Calculated properties

the study of a defect (r2SCAN, along one configuration coordinate) predicts that antimony substituting for tin (Sb_Sn) in Sn₂BeMgP₄ (I4̄) has a FWHM of the defect emission band at room temperature of 0.29 eV and a total Huang-Rhys (HR) factor of the defect centre of 7.4.

the study of a defect (r2SCAN, along one configuration coordinate) predicts that cadmium substituting for aluminum (Cd_Al) in calcium monoaluminate-II has a FWHM of the defect emission band at room temperature of 0.79 eV and a total Huang-Rhys (HR) factor of the defect centre of 28.9.

the study of a defect (r2SCAN+rVV10, along one configuration coordinate) gives vanadium substituting for antimony in ordered Sb₂Se₁.₅S₁.₅ (Pmc2₁) a FWHM of the defect emission band at room temperature of 0.36 eV and a total Huang-Rhys (HR) factor of the defect centre of 17.4.